Simulation summary

rhombohedral Sc₃AlB₄O₁₂ [R32] by DFT-PBE -> cell volume V (hexagonal axes) 597.6 Å³, number of formula units Z 3
orthorhombic ZrPr₂S₅ [Pnma] by r²SCAN+rVV10 -> unit-cell volume (32 atoms) 692.2 Å³
cubic ZnSc₃S [Pm-3m] by DFT-PBEsol -> cell volume (Z = 1) 105.9 Å³
trigonal Ru₇Mn₂ [P-3m1] by DFT-r2SCAN -> unit cell volume 122.4 Å³, number of formula units Z 1